Computed values

Compound; Space group; Theory; Result
Cu2O; P21/m; r2SCAN meta-GGA; "imaginary part of the interband dielectric function at 0.5 eV 3.7; imaginary part of the interband dielectric function at 0.75 eV 3.5; imaginary part of the interband dielectric function at 1 eV 4.6; imaginary part of the interband dielectric function at 1.25 eV 5.4; imaginary part of the interband dielectric function at 1.5 eV 6.0; imaginary part of the interband dielectric function at 2 eV 6.6"
ZrSbH; P-6m2; r2SCAN meta-GGA; "imaginary part of the interband dielectric function at 3 eV 12; imaginary part of the interband dielectric function at 5 eV 13"
Ga3 Ge2 Pt1 Sc3; P6̄2m, no. 189; r2SCAN meta-GGA; "imaginary part of the interband dielectric function at 0.5 eV 29; imaginary part of the interband dielectric function at 0.75 eV 16; imaginary part of the interband dielectric function at 1 eV 17; imaginary part of the interband dielectric function at 1.25 eV 21; imaginary part of the interband dielectric function at 1.5 eV 21; imaginary part of the interband dielectric function at 2 eV 23"
LaY2Rh2; Cmcm; r2SCAN meta-GGA; "imaginary part of the interband dielectric function at 3 eV 15; imaginary part of the interband dielectric function at 5 eV 7.0"